First-principles data

r2SCAN+rVV10 with dielectric-dependent hybrid r2SCAN band edges run on cubic CuBr(110) with a zinc-blende BeTe(110) overlayer (remark: not checked against measurements) finished: valence band offset (BeTe relative to CuBr) = 0.80 eV, conduction band offset (BeTe relative to CuBr) = 0.85 eV
r2SCAN+rVV10 with HSE06 band edges run on hexagonal InN(11-20) with a cubic RbAu(110) overlayer finished: valence band offset (RbAu relative to InN) = 1.26 eV, conduction band offset (RbAu relative to InN) = 0.76 eV
r2SCAN+rVV10 with HSE06 band edges run on c-BN(110) with a tetragonal ZrO2(100) overlayer finished: valence band offset (ZrO2 relative to BN) = -1.67 eV, conduction band offset (ZrO2 relative to BN) = -1.77 eV
r2SCAN+rVV10 with HSE06 band edges run on rhombohedral Ga3PO7(11-20) with a cubic MgTe2(100) overlayer finished: valence band offset (MgTe2 relative to Ga3PO7) = 3.75 eV, conduction band offset (MgTe2 relative to Ga3PO7) = 0.03 eV